Compound, Symmetry, System, Method, Result
Zn3P2, Ia-3, temperature: 300, Boltzmann equation in r2SCAN, mean fractional phonon linewidth at T = 300 K from r²SCAN Boltzmann transport calculations 8.10 %
Sn3Te4, R-3m, -, Boltzmann equation in r2SCAN+rVV10, mean fractional phonon linewidth at T = 300 K from r²SCAN Boltzmann transport calculations 1.95 %
YTaRu4Sn2, P4/mmm, temperature: 300, Boltzmann equation in r2SCAN, mean fractional phonon linewidth at T = 300 K from r²SCAN Boltzmann transport calculations 0.35 %; r2SCAN BTE coherent share of κ_lat at 300 K 1.04 %
TiTaRu4AlSi, P4/mmm, temperature: 300, Boltzmann equation in r2SCAN, mean fractional phonon linewidth at T = 300 K from r²SCAN Boltzmann transport calculations 0.33 %; r2SCAN BTE coherent share of κ_lat at 300 K 0.60 %